DFT results

| Crystal | Symmetry | Case | Method | Result |
|---|---|---|---|---|
| trigonal GaAlP₂ | P3m1 | uniaxial strain ∥ [0001]: -1% | GFN1-xTB (tight binding) | energy relative to the unstrained cell 0.925 meV/atom; uniaxial stress, positive in tension -1.345 GPa |
| sphalerite (zinc sulfide) | - | biaxial ε∥ = +1%, (001) plane | DFT-PBE | energy relative to the unstrained cell 0.886 meV/atom; mean in-plane stress, positive in tension 0.863 GPa |
| monoclinic PtPd₃SiGe₃ | Pm | biaxial ε∥ = +2%, (001) plane | PET-MAD-S 1.6 (machine-learned potential) | energy relative to the unstrained cell 6.951 meV/atom; mean in-plane stress, positive in tension 3.377 GPa |
| tetragonal AlBAs₂ | P4̄m2 | uniaxial strain ∥ [100]: +1%, transverse dimensions constant | MACE-MPA-0 (machine-learned potential) | energy relative to the unstrained cell 0.773 meV/atom; uniaxial stress, positive in tension 1.339 GPa |
| ZnO | F-43m | +1.2% uniaxial strain along [110] | MACE-MPA-0 (machine-learned potential) | energy relative to the unstrained cell 0.634 meV/atom; uniaxial stress, positive in tension 1.357 GPa |
| trigonal GeSi₃ | P3m1 | biaxial ε∥ = +3%, (0001) plane | Tersoff (force field) | energy relative to the unstrained cell 22.96 meV/atom; mean in-plane stress, positive in tension 5.687 GPa |
| pyrochlore cadmium pyrotantalate | - | shear strain of +4.5% between the [001] and [110] directions | DFT-PBEsol | energy relative to the unstrained cell 7.426 meV/atom; shear stress 4.138 GPa |
| rhombohedral Hg₂Mg₃S₄Se | R3m | biaxial ε∥ = -1%, (0001) plane | DFT-PBEsol | energy relative to the unstrained cell 1.371 meV/atom; mean in-plane stress, positive in tension -0.869 GPa |
| rock-salt titanium carbide | - | shear strain of +3.38% between the [110] and [001] directions | GFN1-xTB (tight binding) | energy relative to the unstrained cell 4.865 meV/atom; shear stress 4.685 GPa |
| zinc-blende cadmium telluride | - | biaxial ε∥ = -1%, (001) plane | DFT (LDA) | energy relative to the unstrained cell 0.942 meV/atom; mean in-plane stress, positive in tension -0.464 GPa |